* orthorhombic Ag1 Ba1 Ge3 Sr1 [Fmmm]: DFT-r2SCAN (ρλ)_max (worst transport axis) 177 ×10⁻¹⁶ Ω m²
* Co3Si2 [P-3m1]: DFT-r2SCAN shear elastic modulus 121 GPa, Young modulus 306 GPa, Poisson's coefficient ν 0.27, calculated density 6.88 g/cm3, K 222 GPa, elastic anisotropy (universal index) 0.04
* orthorhombic Cu1 Pd14 Si1 [Amm2]: DFT-r2SCAN bare plasma frequency ωpl 3.38 eV, root-mean-square Fermi velocity 2.37 ×10⁵ m/s, bulk resistivity × electron mean free path 11.7 ×10⁻¹⁶ Ω m², plasma frequency along the direction where it is lowest 2.53 eV, Drude plasma energy (maximum over directions) 3.81 eV, resistivity × MFP along the best axis 9.73 ×10⁻¹⁶ Ω m²
* orthorhombic Pt3 Rh3 Ti2 [Pmmm]: DFT-r2SCAN Ti 3d projected DOS at the Fermi level (states/eV per Ti atom) 0.22, Rh 4d projected DOS at the Fermi level (states/eV per Rh atom) 0.79, Pt 5d projected DOS at the Fermi level (states/eV per Pt atom) 0.49
* orthorhombic copper germanide, -1.5% [001] uniaxial strain, lateral dimensions fixed: DFT-r2SCAN (remark: without LO-TO splitting) top zone-centre optical mode 246 cm-1
* SrCu5 [F-43m]: DFT-r2SCAN E_form 0.09 eV atom⁻¹
* hexagonal Ba5 Cl2 O9 Ta2 [P6_3/mmc]: DFT-r2SCAN (remark: has imaginary modes) high-frequency dielectric constant 3.24, optical index n 1.80, birefringence 0.057, normal-incidence reflectance below the band gap 0.081, electronic polarizability 39.2 Å³ per formula unit, highest infrared-active longitudinal optical mode frequency 823 cm-1
* triclinic Br1 Ho1 O4 W1 [P-1]: DFT-r2SCAN second-order elastic constant C45 1.8 GPa, second-order elastic constant C46 2.3 GPa, second-order elastic constant C56 4.0 GPa